formula & symmetry & functional & remark & result \\
\hline
Ba2RuSnO6 & P4/mmm & DFT (LDA) & - & cell volume V (Z = 1) 129.7 Å³; volume per atom 12.97 Å³ \\
BaNiGe$_3$ & I4mm & SOGGA11 & - & unit cell volume 211.3 Å³; number of atoms in the cell 10 \\
Sr$_2$PbO$_4$ & P2$_1$/m & r²SCAN+rVV10 & - & volume of the unit cell (14 atoms) 255.8 Å³ \\
BiSbS$_3$ & C2/m & PBE+D3(BJ) & - & conventional cell volume (Z = 4) 487.0 Å³ \\
Fe3Sb2O4Br4 & Cmce & r²SCAN+U+rVV10 & - & unit cell volume (Z = 4) 1128 Å³ \\
Ti$_2$MnPt$_2$CoAl$_2$ & C2 & DFT-PBEsol & not the ground state & cell volume V (Z = 6) 648.1 Å³ \\
ordered Cd$_{0.5}$Zn$_{0.5}$S & P3m1 & Stillinger-Weber (force field) & - & unit cell volume 88.62 Å³; number of atoms in the cell 4 \\
IrNi5 & Cmmm & DFT-r2SCAN & - & volume of the conventional unit cell 135.4 Å³; number of atoms in the cell 12; volume per atom 11.28 Å³ \\
InGa$_6$Sb$_5$As$_2$ & R3m & DFT-r2SCAN & - & unit cell volume (hexagonal axes) 1175 Å³; number of atoms in the cell 42; volume per atom 27.97 Å³ \\
MgGaF$_5$ & P2$_1$2$_1$2$_1$ & DFT-r2SCAN & - & unit cell volume 313.3 Å³; number of atoms in the cell 28 \\
HfV$_2$B$_4$ & Immm & DFT-r2SCAN & - & unit cell volume 132.2 Å³; number of formula units Z 2 \\
TaVO$_5$ & P2/m & PET-MAD-S 1.6 (machine-learned potential) & doubtful: it relaxed to a cell whose proportions differ from the given one's by over 8% & unit-cell volume 218.4 Å³; number of formula units Z 2 \\
CdAu2Ag6Zn3 & C2/m & SOGGA & - & unit cell volume 385.0 Å³; number of formula units Z 2 \\
Ca2Ni6CuAg3 & Imm2 & DFT-PBEsol & - & unit cell volume 363.4 Å³; number of atoms in the cell 24 \\
HfO2 & P42/nmc & DFT-PBE & - & volume of the unit cell (6 atoms) 68.02 Å³ \\
Tl$_3$SbS$_3$ & R3m & DFT-r2SCAN & - & unit cell volume (hexagonal axes) 609.4 Å³; number of atoms in the cell 21; volume per atom 29.02 Å³ \\
Zn4SeSTe2 & Fmm2 & DFT-r2SCAN & - & cell volume V 790.1 Å³; number of formula units Z 4 \\
Co$_6$HfZr$_2$Si$_6$ & C2/m & DFT-PBE & - & conventional cell volume (30 atoms) 404.2 Å³ \\
CoAuSi$_2$ & Pmn2$_1$ & DFT-PBE & - & unit cell volume 114.4 Å³; number of formula units Z 2; volume per atom 14.30 Å³ \\
HfSiC$_2$ & P$\bar{4}$m2 & DFT-r2SCAN & - & unit cell volume 52.18 Å³; number of atoms in the cell 4 \\
Ru$_2$VO$_4$F$_2$ & Cmmm & r²SCAN+U & - & unit cell volume (Z = 4) 394.2 Å³ \\
Al$_4$CO$_4$ & Cmc2$_1$ & MACE-MPA-0 (machine-learned potential) & - & cell volume V (Z = 4) 453.3 Å³ \\
SrP & P$\bar{6}$m2 & optB86b-vdW & - & cell volume V 112.6 Å³; number of atoms in the cell 4 \\
ZnCdNb$_2$O$_7$ & Imma & DFT-r2SCAN & - & volume of the unit cell 542.6 Å³; number of atoms in the cell 44 \\